DFT results

Task: estimate the r2SCAN+rVV10 result for CuHgCdInS4 in I-4.
Answer: unit cell volume 368.3 Å³ and number of atoms in the cell 16

Task: estimate the rVV10 result for Pb2SSe2Te in P3m1.
Answer: volume of the unit cell (6 atoms) 194.8 Å³

Task: estimate the r2SCAN+rVV10 result for Cs2TiOF4 in #129.
Answer: unit-cell volume 337.3 Å³ and number of formula units Z 2

Q: What does DFT-LDA give for InSb?
A: The cell volume V (8 atoms) is 270.4 Å³.

Q: What does r2SCAN+D4 give for NH4SF3 in #1?
A: The unit cell volume is 96.84 Å³, the number of formula units Z is 1 and the volume per atom is 10.76 Å³.

Task: estimate the r²SCAN result for Rb2HgAcF8 in #2.
Answer: volume of the unit cell (12 atoms) 223.7 Å³

Task: estimate the r²SCAN result for Zr8Rh7Bi8 in #216.
Answer: volume of the conventional unit cell (Z = 4) 2073 Å³

Q: What does MACE-MPA-0 (machine-learned potential) give for CaScZn2Ge2 in #164?
A: The cell volume V is 119.2 Å³ and the number of formula units Z is 1.

Q: What does GGA-PBEsol give for PbGe9 in #160?
A: The volume of the conventional unit cell (hexagonal axes) is 736.1 Å³ and the number of atoms in the cell is 30.

Q: What does r2SCAN+U give for K2UF6 in P-62m?
A: The conventional cell volume is 137.9 Å³, the number of formula units Z is 1 and the volume per atom is 15.32 Å³.

Q: What does HSE give for NiPtGe2 in P21/m?
A: The unit-cell volume (8 atoms) is 115.3 Å³.

Q: What does LAK give for Pt4GaSi in #123?
A: The cell volume is 98.53 Å³ and the number of formula units Z is 1.

Task: estimate the PET-OMat-S (machine-learned potential) result for NbPt in #123.
Answer: conventional cell volume (2 atoms) 33.00 Å³ and volume per atom 16.50 Å³

Task: estimate the OFR2 result for HfTiMo2 in P4/mmm.
Answer: unit cell volume 66.69 Å³ and number of atoms in the cell 4

Q: What does r2SCAN+rVV10 give for CsSbS2 in #15?
A: The unit cell volume is 568.0 Å³, the number of formula units Z is 4 and the volume per atom is 35.50 Å³.

Task: estimate the HSE result for LaSb3S6 in #11.
Answer: cell volume 534.2 Å³ and number of atoms in the cell 20

Q: What does GGA-PBE give for InGaP2 in #156?
A: The cell volume V is 189.0 Å³ and the number of atoms in the cell is 8.

Task: estimate the GFN1-xTB (tight binding) result for Pt7Cu in #225.
Answer: conventional cell volume 537.6 Å³ and number of atoms in the cell 32

Q: What does r2SCANh give for Ca7CdTi16O40 in #42?
A: The unit cell volume is 3261 Å³ and the number of atoms in the cell is 256.

Task: estimate the MACE-MPA-0+D3(BJ) (machine-learned potential) result for Mg2Zn2SnGeO8 in #12.
Answer: unit cell volume 311.4 Å³ and number of formula units Z 2

Task: estimate the r²SCAN result for InB5N6 in #8.
Answer: unit cell volume (Z = 2) 188.9 Å³ and volume per atom 7.872 Å³

Task: estimate the r2SCAN+U result for MgCrP2O7 in #2.
Answer: volume of the conventional unit cell 258.5 Å³ and number of formula units Z 2

Task: estimate the GGA-PBEsol result for Ti2VAu in #40.
Answer: cell volume V 243.9 Å³ and number of atoms in the cell 16

Q: What does rVV10 give for VZr3S7Se in #156?
A: The volume of the conventional unit cell is 266.3 Å³ and the number of atoms in the cell is 12.